Simulation summary

Formula & Theory & Remark & Result \\
\hline
Os(0001) on HfO2(210) (polar orthorhombic hafnia structure) & r²SCAN+rVV10 with HSE06 band edges & - & n-type barrier height 2.88 eV \\
Cr(110) contact to 1L-PtTe$_{2}$ & r²SCAN+rVV10 with HSE06 band edges & this method failed a lab check: a barrier's change between two contacts, against spectra & n-type barrier height 1.042 eV; p-type barrier height -0.391 eV \\